Computed values

AlSc3O [P63/mmc] | r²SCAN | imaginary part of the interband dielectric function at 0.5 eV: 23 | imaginary part of the interband dielectric function at 0.75 eV: 24 | imaginary part of the interband dielectric function at 1 eV: 27 | imaginary part of the interband dielectric function at 1.25 eV: 27 | imaginary part of the interband dielectric function at 1.5 eV: 18 | imaginary part of the interband dielectric function at 2 eV: 16
AlInPSb [Pmc21], neutral antimony-on-indium antisite (SbIn), 32-atom supercell, referenced to the pure elements | GGA-PBEsol | formation energy E_f: 1.41 eV
Bi2SbSe5 [C2/m] | r²SCAN | crystallographic density D_x: 6.07 g/cm³ | energy relative to competing phases: 13 meV atom⁻¹ | cohesion energy: 2.81 eV per atom
WMoSeS3 [P-6m2] | r2SCAN+rVV10 | single-crystal elastic constant C11: 232 GPa | single-crystal elastic constant C12: 55.8 GPa | single-crystal elastic constant C13: 10.5 GPa | single-crystal elastic constant C33: 48.9 GPa | single-crystal elastic constant C44: 15.6 GPa
ilmenite SnMgO3 | HSE | theoretical energy gap: 4.51 eV; vs experimental value: SnMgO3 (phase not stated): optical gap = 3.38 eV (film, direct allowed, spray-deposited from 1:1 Mg:Sn solution, annealed at 500 C, Tauc plot)
NiPdCo [Imm2] | r²SCAN | volume: 12.3 Å^3/atom
CaBiO3 [C2/c] | r²SCAN | average partial charge on calcium by Bader partitioning: 1.61 e | average partial charge on bismuth by Bader partitioning: 2.25 e | average partial charge on oxygen by Bader partitioning: -1.29 e
Pd4ZrHf2Si4 [Immm] | r²SCAN | electron occupation of the 5d subshell per hafnium atom: 3.0 | hafnium 5d band centre (filled states only, Fermi level at zero): -3.07 eV | electron occupation of the 4d subshell per zirconium atom: 3.1 | zirconium 4d band centre (filled states only, Fermi level at zero): -2.28 eV | electron occupation of the 4d subshell per palladium atom: 9.2 | palladium 4d band centre (filled states only, Fermi level at zero): -4.41 eV